Computed values

U₃InRb₄O₁₂ (I4/mmm, tetragonal) by r²SCAN+U => net spin moment (with spin-orbit coupling) 0.94 μB per formula unit